* K4AmF10 in C2/m: DFT (r2SCAN) unit-cell volume (30 atoms) 520.5 Å³, volume per atom 17.35 Å³